[DFT (r2SCAN)] Pb4SnSe3Te2 (space group R3m), +0.75% biaxial strain in the (11-20) plane (remark: doubtful: the cells may differ in a second way, such as a distortion that only some of them made, so their differences needn't come from the stated change): shortest distance from Sn to its first shell of neighbours = 2.835 Å, longest distance from Sn to its first shell of neighbours = 3.354 Å, strain normal to the (11-20) plane = -0.294 %